First-principles data

| Compound | Space group | Method | Result |
|---|---|---|---|
| V2O2BrCl | Pmm2 | r2SCAN+U+rVV10 | electron mass (along b) 2.2 m_e; electron mass (along a) 5.3 m_e |
| orthorhombic Pu2CuRbSe4 | Cmcm | r2SCAN+rVV10 | electron mass (along a) 2.8 m_e; electron mass (along c) 12 m_e; electron mass (along b) 36 m_e |
| rhombohedral PbPdB2O6 | R-3 | DFT (r2SCAN) | electron mass (in the ab plane) 2.4 m_e; electron mass (along c) 4.0 m_e |
| Cs2ReOCl5 | I4mm | r2SCAN+rVV10 | electron mass (in the ab plane) 6.0 m_e; electron mass (along c) 3.6 m_e |
| triclinic KAgS2O8 | P-1 | DFT (r2SCAN) | electron mass (at 29° from [1−11]) 5.2 m_e; electron mass (at 16° from [11−1]) 18 m_e; electron mass (at 24° from [1−1−1]) 39 m_e |
| monoclinic AgK2Rb3F6 | C2/m | DFT (r2SCAN) | electron mass (at 5° from c) 0.59 m_e; electron mass (at 5° from the normal to the bc plane) 0.61 m_e; electron mass (along b) 0.62 m_e |
| trigonal Be2LaNaH8 | P-3 | DFT (r2SCAN) | electron mass (in the ab plane) 2.2 m_e; electron mass (along c) 8.6 m_e |
| hexagonal KSrBe2B2O6F | P63/m | DFT (r2SCAN) | electron mass (in the ab plane) 0.65 m_e; electron mass (along c) 0.43 m_e |